Computed values

crystal, space group, method, result
Sc3Ni2, R-3, r²SCAN, Fermi-level density of states 1.22 per eV per atom
lithium silver manganese bromide (LiAgMn2Br6), R3, HSE, maximum absolute local magnetic moment on Mn (atomic-sphere integration) 4.54 μ_B